r2SCAN gives In2GaAsPSb [Cm, No. 8] a conventional cell volume of 330.2 Å³ and a number of formula units Z of 2.
r2SCAN predicts that Cd6TeS5 [P1] has a cell volume V (Z = 1) of 286.3 Å³ and a volume per atom of 23.86 Å³.
r2SCAN+rVV10 predicts that Nb3MoSe2Te6 [P3m1, No. 156] has a cell volume of 307.1 Å³ and a number of formula units Z of 1.
r2SCAN predicts that Ir2NbVO8 [Pmmm] (remark: doubtful: the cell isn't fully relaxed) has a volume of the unit cell of 130.1 Å³ and a number of formula units Z of 1.
r2SCAN predicts that NbVW2 [P4/mmm] has a unit cell volume of 62.53 Å³, a number of formula units Z of 1 and a volume per atom of 15.63 Å³.
r2SCAN+D4 gives In3N2P [P3m1, No. 156] a unit-cell volume of 220.7 Å³ and a number of formula units Z of 2.
PBE predicts that AgRuF8 [P4/nmm, No. 129] has a volume of the conventional unit cell of 440.8 Å³ and a number of atoms in the cell of 20.
r2SCAN+rVV10 predicts that Pd4GeSi [P-6m2, No. 187] has a volume of the conventional unit cell of 86.08 Å³, a number of atoms in the cell of 6 and a volume per atom of 14.35 Å³.
r2SCAN+SOC predicts that Sr2PtCu3 [R-3m] has a cell volume (hexagonal axes) of 342.9 Å³ and a number of formula units Z of 3.
r2SCAN predicts that MnCo3Ga4 [P4/mmm, No. 123] has a cell volume V of 97.52 Å³, a number of formula units Z of 1 and a volume per atom of 12.19 Å³.
PET-OMat-S (machine-learned potential) predicts that LaAuSb2 [P4/nmm, No. 129] has a unit cell volume of 211.7 Å³ and a number of atoms in the cell of 8.
PBEsol predicts that MoCo3Al2 [P4/mmm] has a unit cell volume of 69.78 Å³ and a number of formula units Z of 1.
HSE06 predicts that CaHgAs [C2/m, No. 12] has a volume of the unit cell (Z = 4) of 310.2 Å³.
r2SCAN predicts that Cs2SnTe5 [I4/mcm, No. 140] has a cell volume (32 atoms) of 1326 Å³ and a volume per atom of 41.43 Å³.
LDA gives chalcopyrite CuAlS2 [I-42d] a volume of the unit cell of 281.5 Å³, a number of formula units Z of 4 and a volume per atom of 17.59 Å³.
r2SCAN+SOC predicts that Sn2PbSi [P-6m2, No. 187] has a unit cell volume (Z = 2) of 258.8 Å³ and a volume per atom of 32.35 Å³.
PET-OMat-S (machine-learned potential) predicts that YZr5Al4 [P4/mmm, No. 123] has a volume of the conventional unit cell (Z = 1) of 208.0 Å³.
r2SCAN gives Nb2N3 [Fddd] a unit cell volume (80 atoms) of 971.2 Å³.
HSE06 gives Mn5Al6 [Immm, No. 71] (remark: doubtful) a conventional cell volume (Z = 2) of 346.1 Å³.
SevenNet-l3i5 (machine-learned potential) gives SrCaZr2O6 [Imm2, No. 44] a conventional cell volume (20 atoms) of 279.2 Å³.
PBEsol predicts that Ba2Cu3Se2Te2 [I4/mmm, No. 139] has a volume of the unit cell of 471.4 Å³ and a number of atoms in the cell of 18.
PBEsol gives BeZnS2 [Cm] a volume of the conventional unit cell of 133.5 Å³, a number of atoms in the cell of 8 and a volume per atom of 16.69 Å³.
r2SCAN gives Au5Pb [R32, No. 155] a volume of the conventional unit cell (hexagonal axes) of 345.2 Å³ and a number of formula units Z of 3.
HSE06 predicts that CaPb2Te3 [Immm, No. 71] has a conventional cell volume (Z = 2) of 408.5 Å³.
r2SCAN gives LaAgPb2Al [I-4m2] a volume of the unit cell (10 atoms) of 265.4 Å³ and a volume per atom of 26.54 Å³.
SevenNet-l3i5 (machine-learned potential) predicts that Ba2InNbO6 [P4/mmm] has a cell volume of 150.3 Å³ and a number of atoms in the cell of 10.
PBEsol predicts that MnCo8Pt2Pd [Amm2, No. 38] has a conventional cell volume (24 atoms) of 284.7 Å³.
SevenNet-0+D3(BJ) (machine-learned potential) gives Ti2PdS6 [P-1, No. 2] a cell volume (Z = 1) of 161.5 Å³ and a volume per atom of 17.94 Å³.
r2SCAN gives CsPtBr3 [Pm-3m, No. 221] a volume of the unit cell (5 atoms) of 146.3 Å³.
r2SCAN predicts that BaLa2ZnO5 [I4/mcm, No. 140] has a unit cell volume of 552.4 Å³ and a number of formula units Z of 4.
r2SCAN gives La3Pd5 [P-62m, No. 189] a cell volume (Z = 1) of 179.9 Å³ and a volume per atom of 22.49 Å³.
PBEsol predicts that Au6Ga [R-3] has a unit-cell volume (hexagonal axes, Z = 3) of 355.2 Å³ and a volume per atom of 16.92 Å³.